| crystal | symmetry | system | method | result |
|---|---|---|---|---|
| FeMgSc2 | P4/mmm, No. 123 | +1% biaxial strain in the (001) plane | DFT-r2SCAN | density of states within about 0.2 eV of the Fermi energy 0.339 states/eV per atom; E_strain 1.880 meV atom⁻¹; mean biaxial stress (tension positive) 1.452 GPa |
| V3BC3 | Imm2 | - | r²SCAN+SOC | density of states within about 0.2 eV of the Fermi energy 0.659 states/eV per atom |
| F6RbTc | Fm-3m, No. 225 | - | AM05 | density of states within about 0.2 eV of the Fermi energy 2.084 states/eV per atom; shear modulus (VRH average) 2.75 GPa; Young's modulus (Voigt–Reuss–Hill average) 7.60 GPa; elastic constant C11 26.14 GPa; elastic constant C12 3.06 GPa; elastic constant C44 0.40 GPa |
| NiSi4Ti | P4/mmm, No. 123 | +0.8% biaxial strain in the (100) plane | DFT (LDA) | density of states within about 0.2 eV of the Fermi energy 0.370 states/eV per atom |